Calculated properties

compound  symmetry  method  result
defect chalcopyrite cadmium gallium telluride  -  r2SCAN+rVV10  volume of the unit cell (Z = 2) 449.7 Å³
AgAl  P4/nmm  PET-OMAD-S (machine-learned potential)  unit cell volume 130.4 Å³; number of formula units Z 4; volume per atom 16.30 Å³
Pb2Cd3Se4Te  Cm  PBE  cell volume V (Z = 2) 692.4 Å³
TlPbRbBr6  P312  r²SCAN  unit cell volume 364.3 Å³; number of formula units Z 1; volume per atom 40.48 Å³